Formula, Space group, Theory, Unit cell volume [Å³], Number of formula units Z, Volume per atom [Å³]
TaV6, I4/mmm, hybrid DFT (HSE06), 193.3, 2, 13.81